DFT results

crystal  symmetry  method  calculated min. direct gap [eV]  calculated band gap with SOC [eV]  calculated smallest direct gap including spin–orbit coupling (SOC) [eV]
tetragonal Rb3Ca2I2Cl5  I4/mmm, #139  hybrid DFT (HSE06)  5.27  4.94  4.94